{"formula": "MoPt3", "sg": "Pm-3m", "xc": "rev-vdW-DF2", "elastic constant C12 [GPa]": 210.9, "elastic constant C44 [GPa]": 129.2, "largest spin moment on one atom [μB]": 1.272, "Poisson's ratio (Hill average)": 0.324, "longitudinal speed of sound in a polycrystal [km/s]": 4.676, "transverse speed of sound in a polycrystal [km/s]": 2.386}